{"formula": "monoclinic YbYI5", "sg": "P2_1/c, no. 14", "xc": "r²SCAN+rVV10", "conventional cell volume [Å³]": 1130, "number of formula units Z": 4}
{"formula": "hexagonal Ti3Bi", "sg": "P6_3/mmc, no. 194", "xc": "PET-OMat-S (machine-learned potential)", "unit cell volume (8 atoms) [Å³]": 151.2}
{"formula": "NaAgB2Te4", "sg": "I422", "xc": "PET-OMat-S (machine-learned potential)", "unit cell volume [Å³]": 384.4, "number of formula units Z": 2}
{"formula": "rhombohedral alite (Ca3SiO5)", "xc": "r2SCAN", "cell volume (hexagonal axes, Z = 9) [Å³]": 1103}